Calculated properties

CuAlC₄N₄ (#215); HSE06 hybrid DFT; computed band gap: 4.44 eV
ScPdZn (#63); HSE12; computed band gap: 0.00 eV
Sr4Nb2O9 (P63/m); r2SCAN meta-GGA; energy above hull: 0.0 meV/atom; cohesive energy: 6.22 eV/atom; density: 4.80 g/cm³
TlU₂O₆ (#74); r2SCAN+U; mean electron effective mass: 24.00 m_e
TiZrGe (I4/mmm), on the lattice of TiVGe; HSE06 hybrid DFT; computed band gap: 0.00 eV
(100)-oriented CrV₂S₄ surface (#12), outermost layer a half layer of Cr, subsurface S; r2SCAN meta-GGA; work function: 3.85 eV
RbPb₂BiCl₈ (#10); r2SCAN shifted to the HSE06 gap+SOC; refractive index at 589 nm (at 33° from c): 2.07; refractive index at 589 nm (along b): 2.11; refractive index at 589 nm (at 34° from a): 2.18
amorphous Sn51Ga30Hf19 oxide; r2SCAN+rVV10 (remark: a learned potential made the glass); density: 6.80 g/cm³